Calculated properties

At the PBEsol level, Zr2N2O in C2/m shows a unit-cell volume (20 atoms) of 273.8 Å³ and a volume per atom of 13.69 Å³.
According to PBEsol, TlBiTe in Pnma has a unit cell volume (Z = 4) of 405.9 Å³ and a volume per atom of 33.83 Å³.
According to r2SCAN, CuV2O6 in P-1 has a conventional cell volume (9 atoms) of 110.6 Å³.
According to PBE, Sc4Ti4V3Ir5 in P-43m has a volume of the unit cell (Z = 1) of 259.2 Å³.